DFT results

Calculations on electrons in β-SnF2 [P212121] with r2SCAN + spin-orbit coupling yield a thermopower S with 1e+18 carriers/cm³ at 900 K of -732 μV/K, a thermopower S with 1e+19 carriers/cm³ at 900 K of -534 μV/K, a thermopower S with 1e+20 carriers/cm³ at 900 K of -338 μV/K and a thermopower S with 1e+21 carriers/cm³ at 900 K of -161 μV/K.